Computed values

formula  symmetry  theory  result
HfTiPd6  P4/mmm  PBEsol  volume of the unit cell 239.6 Å³; number of formula units Z 2
SnRu2Cr  R-3m  SevenNet-l3i5 (machine-learned potential)  volume of the unit cell (hexagonal axes, Z = 3) 182.4 Å³
CuTi4N2  Cmcm  r2SCAN  volume of the unit cell (28 atoms) 336.0 Å³
CoF3  C2/c  r2SCAN+U  volume of the unit cell (16 atoms) 192.2 Å³; volume per atom 12.01 Å³
CoPdF6  R-3  r2SCAN+U  volume of the unit cell (hexagonal axes, 24 atoms) 289.7 Å³
A15 AuTi3  -  MS-PBEl  volume of the unit cell 131.8 Å³; number of atoms in the cell 8
SrZrO3  Amm2  PBE  volume of the unit cell 146.1 Å³; number of formula units Z 2; volume per atom 14.61 Å³
L10 PtFe  -  MEAM (force field)  volume of the unit cell 26.67 Å³; number of atoms in the cell 2
Al2InAsSb2  Cm  MS0  volume of the unit cell 349.2 Å³; number of formula units Z 2
Ga2Lu  P6/mmm  PBEsol  volume of the unit cell (3 atoms) 55.06 Å³; volume per atom 18.35 Å³
AlRu4Hf6Y  P4/mmm  r2SCAN  volume of the unit cell 226.1 Å³; number of atoms in the cell 12
Zn2SSe  F-43m  Stillinger-Weber (force field)  volume of the unit cell 1372 Å³; number of formula units Z 16; volume per atom 21.44 Å³
AlScIn2O6  P4/mmm  PBEsol  volume of the unit cell (10 atoms) 113.9 Å³
(SF3)(BF4)  R3  optB86b-vdW  volume of the unit cell (hexagonal axes) 453.1 Å³; number of formula units Z 3; volume per atom 16.78 Å³
GeSiO4  C2/m  rigid-ion Morse (force field)  volume of the unit cell 426.3 Å³; number of formula units Z 8
MnCa3N3  P63/m  r2SCAN  volume of the unit cell (14 atoms) 222.2 Å³
PbSnCo4Mn2  P4/mmm  PBEsol  volume of the unit cell 105.5 Å³; number of formula units Z 1
CsNaBa2Hg2Se2S2F2  C2/m  r2SCAN+rVV10  volume of the unit cell (48 atoms) 1226 Å³; volume per atom 25.54 Å³
KPF6  R-3m  PBE  volume of the unit cell (hexagonal axes, Z = 3) 350.9 Å³
cubic TiF3  -  PBE  volume of the unit cell 61.59 Å³; number of atoms in the cell 4; volume per atom 15.40 Å³
AlSc2BN4  P-6m2  r2SCAN  volume of the unit cell 89.42 Å³; number of formula units Z 1
NaCl-type AgF  -  LDA  volume of the unit cell 110.0 Å³; number of atoms in the cell 8; volume per atom 13.75 Å³
Al2Ga3InP2As4  P1  PET-MAD-S 1.6 (machine-learned potential)  volume of the unit cell (Z = 1) 274.1 Å³; volume per atom 22.85 Å³
MgNiO5S  C2/c  r2SCAN+U  volume of the unit cell 352.0 Å³; number of formula units Z 4
VZr2Si2  P4/mbm  PBEsol  volume of the unit cell 165.7 Å³; number of formula units Z 2; volume per atom 16.57 Å³
BiSnCdAs  Cc  r2SCAN+rVV10  volume of the unit cell 516.5 Å³; number of formula units Z 4; volume per atom 32.28 Å³
NiTiTeO6  P-31c  r2SCAN+U  volume of the unit cell (Z = 2) 197.1 Å³
Mo3Se2S2  C2/m  r2SCAN  volume of the unit cell (Z = 2) 247.3 Å³
SrBaGe3  Cmcm  r2SCAN  volume of the unit cell (20 atoms) 574.2 Å³
AgCu2Ti3S8  R-3m  PBEsol  volume of the unit cell (hexagonal axes) 741.0 Å³; number of atoms in the cell 42
CsCd4As3  P4/mmm  HSE06  volume of the unit cell 227.4 Å³; number of atoms in the cell 8
Mn2IrNi3Ga2  P-4m2  PBEsol  volume of the unit cell 97.34 Å³; number of atoms in the cell 8; volume per atom 12.17 Å³